{"compound": "Cr5Rh6Pd", "space_group": "Immm, orthorhombic", "method": "DFT (r2SCAN)", "cohesive energy (E_coh) [eV/atom]": 4.65, "total DOS at the Fermi energy [per eV per atom]": 0.75, "Sommerfeld constant without mass enhancement [mJ/(mol K²)]": 21.2, "D_calc [g/cm3]": 9.94}